{"formula": "IrRu6", "sg": "P-3m1, No. 164", "xc": "r2SCAN", "cell volume [Å³]": 191.2, "number of formula units Z": 2}
{"formula": "PdTa4V", "sg": "Amm2, No. 38", "xc": "MACE-MPA-0 (machine-learned potential)", "cell volume V [Å³]": 202.9, "number of formula units Z": 2}
{"formula": "As2B4BiN", "sg": "I-4, No. 82", "xc": "r2SCAN", "unit cell volume [Å³]": 205.5, "number of formula units Z": 2}
{"formula": "BNaO2", "sg": "Amm2, No. 38", "xc": "MACE-MPA-0 (machine-learned potential)", "unit cell volume [Å³]": 92.27, "number of formula units Z": 2}
{"formula": "O6Ra2TiZr", "sg": "Fm-3m, No. 225", "xc": "r²SCAN+D3(BJ)", "volume of the unit cell [Å³]": 563.9, "number of formula units Z": 4}
{"formula": "Ni2SbSc6", "sg": "Immm, No. 71", "xc": "r2SCAN", "volume of the unit cell (36 atoms) [Å³]": 740.9}
{"formula": "WAl8", "sg": "I4/mmm", "xc": "LDA", "unit cell volume [Å³]": 276.9, "number of formula units Z": 2}
{"formula": "AlGaTi2", "sg": "Pmmm, No. 47", "xc": "r2SCAN", "unit cell volume [Å³]": 62.93, "number of formula units Z": 1}
{"formula": "GdPdZn", "sg": "P-62m, No. 189", "xc": "r2SCAN", "unit cell volume (Z = 3) [Å³]": 178.7, "volume per atom [Å³]": 19.85}
{"formula": "ScFeGa5", "sg": "P4/mmm", "xc": "r2SCAN", "cell volume [Å³]": 111.1, "number of formula units Z": 1}
{"formula": "AlO3Y", "sg": "R-3c, No. 167", "xc": "PBE", "unit cell volume (hexagonal axes) [Å³]": 311.9, "number of formula units Z": 6}
{"formula": "HfO6Si2", "sg": "C2, No. 5", "xc": "r2SCAN", "unit cell volume [Å³]": 274.1, "number of formula units Z": 2}
{"formula": "trigonal Se", "sg": "P3221", "xc": "SevenNet-0+D3(BJ) (machine-learned potential)", "cell volume (3 atoms) [Å³]": 79.00, "volume per atom [Å³]": 26.33}
{"formula": "CGeNbSn", "sg": "P3m1, No. 156", "xc": "PBE", "unit-cell volume (Z = 1) [Å³]": 75.27}
{"formula": "Cu2LaMgZn2", "sg": "P-3m1, No. 164", "xc": "HSE06", "unit cell volume (6 atoms) [Å³]": 115.3}
{"formula": "Ag3Sb4Y3", "sg": "I-43d, No. 220", "xc": "r²SCAN+rVV10", "unit cell volume (40 atoms) [Å³]": 965.6}
{"formula": "InAlN2", "sg": "P3m1", "xc": "PET-MAD-S 1.6 (machine-learned potential)", "cell volume [Å³]": 154.8, "number of formula units Z": 3}
{"formula": "orthorhombic N5Ta3", "xc": "PBE", "cell volume [Å³]": 415.7, "number of formula units Z": 4}
{"formula": "MgS4Yb2", "sg": "Fd-3m, No. 227", "xc": "r2SCAN", "cell volume (56 atoms) [Å³]": 1334}
{"formula": "As4In2MgSi", "sg": "I-4, No. 82", "xc": "HSE06", "unit cell volume (16 atoms) [Å³]": 413.0, "volume per atom [Å³]": 25.81}
{"formula": "PdPt7Si4", "sg": "I-42m", "xc": "MACE-MPA-0 (machine-learned potential)", "unit-cell volume (24 atoms) [Å³]": 374.7}
{"formula": "CsLaLuF7", "sg": "Amm2", "xc": "SOGGA", "unit-cell volume (Z = 2) [Å³]": 371.3, "volume per atom [Å³]": 18.56}
{"formula": "TiNbO4", "sg": "C2/m", "xc": "r2SCAN", "cell volume [Å³]": 306.7, "number of atoms in the cell": 24}
{"formula": "Al5Mg3", "sg": "Amm2, No. 38", "xc": "PBE", "unit-cell volume (Z = 2) [Å³]": 296.9, "volume per atom [Å³]": 18.56}